First-principles data

Q: What does r2SCAN give for InNbO4 (space group Cmmm)?
A: The hole mass parallel to the c-axis is 1.9 m0, the a-axis hole effective mass is 2.0 m0 and the effective hole mass parallel to b is 2.3 m0.

Task: estimate the r2SCAN+rVV10 result for C8H18N2S (space group P-1).
Answer: effective mass of holes at an angle of 14° to [111] 16 m0 and hole effective mass at 18° from the normal to the ac plane 30 m0

Q: What does r2SCAN+U+rVV10 give for KCdMnBr5 (space group C2/c)?
A: The effective mass of holes at an angle of 6° to [101] is 2.5 m0, the effective mass of holes at an angle of 2° to [10−1] is 9.3 m0 and the effective hole mass parallel to b is 14 m0.

Q: What does r2SCAN give for O4SZn (space group Pmn21)?
A: The effective hole mass parallel to b is 4.4 m0, the hole mass parallel to the c-axis is 4.6 m0 and the a-axis hole effective mass is 7.7 m0.

Q: What does r2SCAN give for CsF6O6Sc3Se2 (space group P-3m1)?
A: The mh (∥ ab) is 5.1 m0.

Task: estimate the r2SCAN result for Ca10V3O12(PO4)3F2 (space group P-6).
Answer: hole mass parallel to the c-axis 36 m0

Q: What does r2SCAN+U give for schafarzikite (FeO4Sb2)?
A: The hole mass parallel to the c-axis is 42 m0.

Task: estimate the r2SCAN+U result for MnO8Sb2V (space group Cmmm).
Answer: effective hole mass parallel to b 6.4 m0, a-axis hole effective mass 7.0 m0 and hole mass parallel to the c-axis 16 m0

Task: estimate the r2SCAN+U result for CuF9K3Ni2 (space group C2/m).
Answer: effective mass of holes at an angle of 2° to [10−1] 20 m0 and effective hole mass parallel to b 22 m0

Q: What does r2SCAN give for HoB6O9(OH)3 (space group R3c)?
A: The mh (∥ ab) is 13 m0 and the hole mass parallel to the c-axis is 8.8 m0.

Q: What does r2SCAN give for B4Mg10O20SnTi (space group C2/m)?
A: The hole mass 2° off the a-axis is 3.7 m0, the effective hole mass parallel to b is 20 m0 and the hole effective mass at 2° from the normal to the ab plane is 24 m0.

Q: What does r2SCAN+rVV10 give for Rb3K2TlBr6 (space group C2/m)?
A: The hole mass parallel to the c-axis is 3.7 m0, the effective hole mass parallel to b is 4.0 m0 and the hole effective mass perpendicular to the bc plane is 42 m0.

Task: estimate the r2SCAN+rVV10 result for GaTaOBr4 (space group C2).
Answer: effective mass of holes at 6° to the c-axis 0.37 m0, effective mass of holes at 6° to the bc-plane normal 1.6 m0 and effective hole mass parallel to b 2.9 m0

Task: estimate the r2SCAN+U+rVV10 result for SrMn3Br8 (space group R-3m).
Answer: mh (∥ ab) 2.6 m0

Task: estimate the r2SCAN result for GeHO5P (space group P21/c).
Answer: effective mass of holes at 13° to the bc-plane normal 1.5 m0, effective hole mass parallel to b 2.9 m0 and effective mass of holes at 13° to the c-axis 3.3 m0

Q: What does r2SCAN give for Ba4CaZr5O15 (space group Cmmm)?
A: The hole mass parallel to the c-axis is 1.6 m0, the a-axis hole effective mass is 3.7 m0 and the effective hole mass parallel to b is 4.4 m0.

Task: estimate the r2SCAN result for BiO3Sc (space group P21/c).
Answer: hole effective mass at 4° from the normal to the ab plane 2.2 m0, effective hole mass parallel to b 7.2 m0 and hole mass 4° off the a-axis 17 m0

Task: estimate the r2SCAN result for Ca3Ga2O6 (space group I4/mmm).
Answer: mh (∥ ab) 0.78 m0

Q: What does r2SCAN+rVV10 give for SrAgSbTe3 (space group P21/m)?
A: The effective hole mass parallel to b is 0.31 m0, the a-axis hole effective mass is 3.1 m0 and the hole effective mass perpendicular to the ab plane is 23 m0.

Task: estimate the r2SCAN+rVV10 result for Ba2Br2Se (space group R-3m).
Answer: mh (∥ ab) 2.8 m0 and hole mass parallel to the c-axis 9.8 m0

Task: estimate the r2SCAN+rVV10 result for DyIBr2 (space group C2/m).
Answer: effective mass of holes at an angle of 3° to [101] 0.61 m0, effective hole mass parallel to b 1.9 m0 and effective mass of holes at an angle of 2° to [10−1] 3.7 m0

Task: estimate the r2SCAN+rVV10 result for TlLaSe2 (space group P63/mmc).
Answer: mh (∥ ab) 0.50 m0 and hole mass parallel to the c-axis 0.29 m0

Task: estimate the r2SCAN result for CdK2Sn (space group Cmcm).
Answer: a-axis hole effective mass 0.46 m0, hole mass parallel to the c-axis 0.80 m0 and effective hole mass parallel to b 2.2 m0

Task: estimate the r2SCAN+rVV10 result for AlK2NaP2 (space group Ibam).
Answer: hole mass parallel to the c-axis 0.95 m0 and a-axis hole effective mass 2.4 m0

Q: What does r2SCAN+U give for Bi2FeO6Sn (space group P21/c)?
A: The a-axis hole effective mass is 10 m0 and the effective hole mass parallel to b is 18 m0.

Q: What does r2SCAN+rVV10 give for PbIn2NpCl8 (space group P2/m)?
A: The effective mass of holes at an angle of 7° to [101] is 0.97 m0, the effective hole mass parallel to b is 6.0 m0 and the effective mass of holes at an angle of 22° to [10−1] is 7.7 m0.

Task: estimate the r2SCAN+rVV10 result for Br2NbS2 (space group P-1).
Answer: effective mass of holes at 3° to the c-axis 1.3 m0, effective mass of holes at an angle of 24° to [110] 5.0 m0 and hole effective mass at 11° from the normal to the ac plane 10 m0

Q: What does r2SCAN give for AgMg2S4Tl (space group I-42m)?
A: The mh (∥ ab) is 1.1 m0 and the hole mass parallel to the c-axis is 2.1 m0.

Task: estimate the r2SCAN result for Cd4O5Zn (space group R3m).
Answer: mh (∥ ab) 1.7 m0 and hole mass parallel to the c-axis 11 m0

Task: estimate the r2SCAN+U result for Fe17InO24 (space group Imm2).
Answer: hole mass parallel to the c-axis 3.1 m0, effective hole mass parallel to b 17 m0 and a-axis hole effective mass 20 m0

Q: What does r2SCAN give for Bi2Pd4Sb2Zr3 (space group I-42m)?
A: The mh (∥ ab) is 0.38 m0.

Task: estimate the r2SCAN+rVV10 result for Cs2S6Sc2Zr (space group C2/m).
Answer: a-axis hole effective mass 0.46 m0, effective hole mass parallel to b 0.49 m0 and hole effective mass perpendicular to the ab plane 44 m0